| Formula | Space group | Method | Atomic volume [A^3/atom] |
|---|---|---|---|
| rhombohedral In3P2 | R-3m, no. 166 | GFN1-xTB (tight binding) | 22 |